Simulation summary

| Crystal | Space group | Theory | Remark | Magnetic moment per formula unit [μB] |
|---|---|---|---|---|
| MgMo2O4 | Fd-3m | r²SCAN+U | - | 0.00 |
| orthorhombic BaSrPtH₆ | Pcca, orthorhombic | DFT-r2SCAN | - | 0.00 |
| tetragonal BaRe₂Os₂B₄ | P4̄, tetragonal | DFT-r2SCAN | - | 0.00 |
| W2FePt9 | P4/mmm | DFT-HSE06 | another spin order may be lower | 1.93 |